First-principles data

Au7Rb3 (Cmmm) by DFT-r2SCAN → spectral width of the transparent region above the lowest plasmon frequency 0.00 eV, bandwidth of hyperbolic dispersion 0.12 eV, C* (CIE L*C*h) 10, CIE 1976 lightness (L*) 67, red–green coordinate a* 0.00, yellowness (b*) -10